kieserite-type MgSeO4·H2O [C2/c], at 300 K / r2SCAN / median speed (heat carriers): 2.7 km/s
VC2O6 [P2_1/c], at 300 K / r²SCAN+U / median speed (heat carriers along the best direction): 2.9 km/s / median lifetime (heat carriers along the best direction): 3.2 ps
CrSmS3 [Pnma], at 600 K / r2SCAN / median speed (heat carriers along the worst direction): 2.0 km/s / median lifetime (heat carriers along the worst direction): 6.6 ps
Sr2YMnS5 [Cmc21], at 300 K / r2SCAN / median speed (heat carriers along the worst direction): 1.9 km/s / median lifetime (heat carriers along the worst direction): 12 ps
RuZrI6 [P31m], at 300 K / r²SCAN+rVV10 / median speed (heat carriers along the worst direction): 0.81 km/s / median lifetime (heat carriers along the worst direction): 19 ps
PrYbS3 [Cmcm], at 300 K / r2SCAN / median speed (heat carriers along the worst direction): 1.4 km/s / median lifetime (heat carriers along the worst direction): 9.1 ps
MgKAs [P4/nmm], at 300 K / r²SCAN+rVV10 / median speed (heat carriers along the worst direction): 1.2 km/s / median lifetime (heat carriers along the worst direction): 8.2 ps
MnHfSe4 [P2/m], at 300 K / r²SCAN+rVV10 / median speed (heat carriers along the worst direction): 1.2 km/s / median lifetime (heat carriers along the worst direction): 65 ps
SrGeIrO6 [P-31c], at 300 K / r2SCAN / median speed (heat carriers along the worst direction): 1.9 km/s / median lifetime (heat carriers along the worst direction): 15 ps
Bi2Ca2O2S3 [C2/m], at 300 K / r2SCAN / median speed (heat carriers along the worst direction): 1.5 km/s / median lifetime (heat carriers along the worst direction): 11 ps
SrSb2O6 [P63/mcm], at 300 K / r2SCAN / median speed (heat carriers along the worst direction): 1.8 km/s / median lifetime (heat carriers along the worst direction): 17 ps
ZrMnBa2Se5 [Cmc2_1], at 300 K / r²SCAN+rVV10 / median speed (heat carriers along the worst direction): 1.4 km/s / median lifetime (heat carriers along the worst direction): 17 ps
GeSb2Te4 [R3m], at 300 K / r²SCAN+rVV10 / median speed (heat carriers along the best direction): 1.0 km/s / median lifetime (heat carriers along the best direction): 10 ps
B19 MoRh [Pmma], at 300 K / r2SCAN / median speed (heat carriers along the best direction): 1.9 km/s / median lifetime (heat carriers along the best direction): 14 ps
PdMnTeO6 [P-31c], at 300 K / r²SCAN+U / median speed (heat carriers along the worst direction): 2.0 km/s / median lifetime (heat carriers along the worst direction): 16 ps
ScK3Sb2O6 [P-3m1], at 300 K / r2SCAN / median speed (heat carriers along the worst direction): 1.8 km/s / median lifetime (heat carriers along the worst direction): 7.7 ps